Calculated properties

* MAB phase Mn2AlB2 (Cmmm): DFT (r2SCAN) average linear thermal expansivity at T = 300 K 12.2 ppm/°C, direction-averaged linear thermal expansivity at 300 K from a full quasi-harmonic calculation 12.9 ppm/°C, electronic contribution to the CTE -0.1 ppm/°C, Grüneisen parameter γ at 300 K 1.42, (∂P/∂T)_V at 300 K 4.6 MPa/K, ZPE-induced relative change in equilibrium volume 1.11 % of volume
* Mn5Si3-type Y5Si3: DFT (r2SCAN) average linear thermal expansivity at T = 300 K 9.4 ppm/°C, mean αL (300–1000 K) 9.9 ppm/°C, direction-averaged linear thermal expansivity at 300 K from a full quasi-harmonic calculation 9.7 ppm/°C, electronic contribution to the CTE 0.1 ppm/°C, Grüneisen parameter γ at 300 K 1.30, (∂P/∂T)_V at 300 K 2.1 MPa/K
* YNi5 (P6/mmm, #191): DFT (r2SCAN) average linear thermal expansivity at T = 300 K 10.7 ppm/°C, mean αL (300–1000 K) 11.4 ppm/°C, direction-averaged linear thermal expansivity at 300 K from a full quasi-harmonic calculation 11.3 ppm/°C, electronic contribution to the CTE 0.2 ppm/°C, Grüneisen parameter γ at 300 K 1.72, (∂P/∂T)_V at 300 K 5.1 MPa/K
* δ′-Ti2N: DFT (r2SCAN) average linear thermal expansivity at T = 300 K 5.1 ppm/°C, mean αL (300–1000 K) 6.3 ppm/°C, direction-averaged linear thermal expansivity at 300 K from a full quasi-harmonic calculation 5.2 ppm/°C, Grüneisen parameter γ at 300 K 1.11, (∂P/∂T)_V at 300 K 2.8 MPa/K, ZPE-induced relative change in equilibrium volume 0.58 % of volume